(100)-oriented TbAgTe₂ surface (P-42₁m, No. 113), 3.5 Å film by MACE-MPA-0 (machine-learned potential) (remark: not the ground state) -> surface energy σ 0.5 J/m^2
MnPt₂Cu₃ (Fddd, No. 70) by r²SCAN -> Mn-site μ_spin magnitude (incl. SOC) 3.87 Bohr magnetons
CaMnAs2 (P4/nmm) by r²SCAN -> optical absorption per unit volume of a small spherical particle in water between 400 and 700 nm 19 μm²/μm³, optical absorption per unit volume of a small spherical particle in water between 700 and 1350 nm 7.8 μm²/μm³
Co₂GaAl (Fm-3m, No. 225) by r²SCAN -> imaginary part of the interband dielectric function at 0.5 eV 22, imaginary part of the interband dielectric function at 0.75 eV 20, imaginary part of the interband dielectric function at 1 eV 22, imaginary part of the interband dielectric function at 1.25 eV 22, imaginary part of the interband dielectric function at 1.5 eV 20, imaginary part of the interband dielectric function at 2 eV 21
Cd4S3Se (Pmm2) by r²SCAN (remark: without LO-TO splitting) -> top zone-centre optical mode 287 cm-1
TiMo₃B₈ (P-6m2, No. 187) by r²SCAN -> V/N 9 Å³ per atom
CoMoTeO₆ (P2₁2₁2, No. 18) by r2SCAN+U+rVV10 -> mean Bader charge on cobalt atoms 1.46 e, mean Bader charge on molybdenum atoms 2.76 e, mean Bader charge on tellurium atoms 2.47 e, mean Bader charge on oxygen atoms -1.12 e
Ag₈InGa₂ (C2/m, No. 12) by r²SCAN -> Re(ε) at 633 nm -18, imaginary relative permittivity (2nk) at 633 nm 14